Within r2SCAN+U, Bi2NiPtO6 [R3] is found to have a conduction-band effective mass parallel to the ab plane of 0.69 mₑ and a c-axis electron effective mass of 0.67 mₑ. brannerite-type MgV₂O₆ was studied in r2SCAN+rVV10, where its n(V 3d) per atom summed over filled states equals 2.9, its DOS-weighted average of E − E_VBM over occupied V 3d states equals -3.26 eV, its n(O 2p) per atom summed over filled states equals 4.8 and its DOS-weighted average of E − E_VBM over occupied O 2p states equals -2.27 eV.